DFT results

NiRhAl2 [R3m] by HSE12s+SOC -> unit cell volume (hexagonal axes) 162.5 Å³, number of atoms in the cell 12
rock salt rubidium fluoride [Fm-3m] by PBE -> unit cell volume (Z = 4) 189.4 Å³, volume per atom 23.68 Å³
Mg4ZnO5 [I4/mmm] by MACE-MPA-0+D3(BJ) (machine-learned potential) -> unit cell volume 189.4 Å³, number of formula units Z 2
ZnMoF6 [R-3] by SevenNet-0 (machine-learned potential) -> unit cell volume (hexagonal axes) 358.5 Å³, number of atoms in the cell 24
Sc(NH3)3Cl3 [P-1] by r2SCAN+rVV10 -> unit cell volume 374.1 Å³, number of formula units Z 2
HfZr2O6 [Immm] by PBEsol -> unit cell volume 193.4 Å³, number of atoms in the cell 18
NiCu5 [P4/mmm] by PBE -> unit cell volume 69.90 Å³, number of atoms in the cell 6
CaBi2O4 [C2/m] by PBEsol -> unit cell volume 239.6 Å³, number of formula units Z 2
ZnBeO2 [I-42d] by r²SCAN -> unit cell volume 144.0 Å³, number of formula units Z 4
MgZnO2 [P3m1] by HSE06 -> unit cell volume 47.49 Å³, number of formula units Z 1
NbSe [P-6m2] by r²SCAN -> unit cell volume 35.70 Å³, number of atoms in the cell 2
Mg5Cd3S8 [P-42m] by PET-MAD-S 1.6 (machine-learned potential) -> unit cell volume (16 atoms) 378.1 Å³, volume per atom 23.63 Å³
SrMnO2(SO4) [P-1] by r2SCAN+U -> unit cell volume 910.8 Å³, number of formula units Z 8
CuAl2PSe2 [F222] by r²SCAN -> unit cell volume 508.8 Å³, number of formula units Z 4, volume per atom 21.20 Å³
ordered Sn0.25Ge0.75 [R-3m] by r²SCAN -> unit cell volume (hexagonal axes) 620.0 Å³, number of atoms in the cell 24
NbZn2Sn [P4/mmm] by PET-MAD-S 1.6 (machine-learned potential) -> unit cell volume (Z = 1) 68.24 Å³
SnSiGe2 [Pmm2] by PET-OMat-S (machine-learned potential) -> unit cell volume 103.5 Å³, number of formula units Z 1
manganese(II) niobate [C2/m] by r2SCAN+U -> unit cell volume 229.3 Å³, number of atoms in the cell 18
La5YO9 [P31m] by HSE06 -> unit cell volume (Z = 1) 237.7 Å³
LaAuCdCu [F-43m] by SevenNet-l3i5 (machine-learned potential) -> unit cell volume 354.7 Å³, number of atoms in the cell 16, volume per atom 22.17 Å³
CeCo2P2 [I4/mmm] by r²SCAN (remark: doubtful) -> unit cell volume (10 atoms) 144.5 Å³
Ir3Si [P4/mbm] by r²SCAN -> unit cell volume 109.5 Å³, number of atoms in the cell 8, volume per atom 13.69 Å³
Cd3SSe2 [Imm2] by r²SCAN -> unit cell volume 331.7 Å³, number of formula units Z 2
LiBeAs [R3m] by r²SCAN -> unit cell volume (hexagonal axes) 612.9 Å³, number of atoms in the cell 45, volume per atom 13.62 Å³
TiPtS2Se2 [P2/m] by PBE+D3(BJ) -> unit cell volume (6 atoms) 118.4 Å³
NaZrS2 [R-3m] by PBEsol -> unit cell volume (hexagonal axes) 231.4 Å³, number of atoms in the cell 12
germanium(IV) oxide [I4_1/amd] by PBEsol -> unit cell volume (Z = 4) 126.3 Å³
orthorhombic lanthanum copper oxide by r2SCAN+rVV10 -> unit cell volume 376.6 Å³, number of atoms in the cell 28, volume per atom 13.45 Å³
tin monocarbide [R3m] by MACE-MPA-0 (machine-learned potential) -> unit cell volume (hexagonal axes) 485.0 Å³, number of formula units Z 15
Be5CdTe6 [P31m] by PBEsol -> unit cell volume (12 atoms) 284.4 Å³, volume per atom 23.70 Å³
Sr6Ir3ZnCd2 [Cm] by MACE-MPA-0 (machine-learned potential) -> unit cell volume (24 atoms) 844.1 Å³, volume per atom 35.17 Å³
CsGeCl3 [Ama2] by HSEsol -> unit cell volume 688.4 Å³, number of atoms in the cell 20